DFT results

## F-43m AlSb(110) on R3m GeTe(11-20)
r2SCAN+rVV10 with HSE06 band edges results
conduction band offset of AlSb with respect to GeTe: 0.547 eV

## cubic InP(110)/cubic Ge(110) junction
r2SCAN+rVV10 with dielectric-dependent hybrid r2SCAN band edges results
remark: this method missed its lab check
conduction band offset of InP with respect to Ge: -0.01 eV
lab value: the interface of Ge with InP: conduction band offset = 0.04 eV (in size, (110) face, amorphous Ge overlayer, photoemission)